Computed values

Calculations on MoTl4S4 (P-43m, No. 215) with MACE-MPA-0 (machine-learned potential) yield a volume of the unit cell (9 atoms) of 264.2 Å³. With r2SCAN+D3(BJ), we obtain for Mo2W2S3Te5 (Pm, No. 6) a volume of the unit cell of 276.1 Å³, a number of formula units Z of 1 and a volume per atom of 23.01 Å³. With PW91, we obtain for face-centered cubic rhodium a volume of the unit cell (4 atoms) of 56.47 Å³ and a volume per atom of 14.12 Å³. With PET-MAD-S 1.6 (machine-learned potential), we obtain for cesium tetrathioarsenate (I-43m, No. 217) a volume of the unit cell (Z = 2) of 588.5 Å³. Calculations on InCuMgTe3 (Cm, No. 8) with LDA yield a volume of the unit cell (12 atoms) of 365.5 Å³. Calculations on InNi3Zn2 (R-3m, No. 166) with PBEsol yield a volume of the unit cell (hexagonal axes, Z = 3) of 250.3 Å³. With LDA, we obtain for ZrNi4In (F-43m) a volume of the unit cell (Z = 4) of 308.1 Å³. Calculations on GaZrPd2 (Fm-3m, No. 225) with PBEsol yield a volume of the unit cell of 258.4 Å³ and a number of formula units Z of 4. With PBEsol, we obtain for GaTi3 (Pm-3m, No. 221) a volume of the unit cell (Z = 1) of 62.45 Å³. Calculations on wurtzite zinc sulfide with PBE yield a volume of the unit cell (4 atoms) of 80.92 Å³. With r2SCAN, we obtain for AsIn2AlO6 (R3, No. 146) a volume of the unit cell (hexagonal axes, 30 atoms) of 357.7 Å³. With PBEsol, we obtain for CdMgGe2As4 (P1, No. 1) a volume of the unit cell (24 atoms) of 594.3 Å³.